First-principles data

| compound | space group | method | elastic tensor component C44 [GPa] | νH | aggregate compressional wave velocity VP [km/s] | transverse sound velocity vt of the polycrystalline aggregate [km/s] | elastic Debye temperature θD [K] |
|---|---|---|---|---|---|---|---|
| RaCaSe2 | R-3m | PET-MAD-S 1.6 (machine-learned potential) | 34.30 | 0.236 | 3.751 | 2.206 | 227.3 |
| CoNiCu | I4mm | SevenNet-0 (machine-learned potential) | 82.14 | 0.374 | 5.571 | 2.497 | 373.2 |
| MnCo5Sb | P4/mmm | MACE-MPA-0 (machine-learned potential) | 64.34 | 0.311 | 4.881 | 2.558 | 362.1 |
| Hg4S2SeTe | I-42m | DFT-PBEsol | 17.46 | 0.382 | 2.992 | 1.310 | 144.4 |
| K2CaMgAs2 | P-4m2 | PET-OMat-S (machine-learned potential) | 10.33 | 0.249 | 4.048 | 2.341 | 247.6 |
| NbNiCuAl | F-43m | hybrid DFT (HSE06) | 92.43 | 0.350 | 5.905 | 2.838 | 398.6 |
| NiV2Si2 | P4/mbm | SevenNet-0 (machine-learned potential) | 88.77 | 0.347 | 7.294 | 3.529 | 507.5 |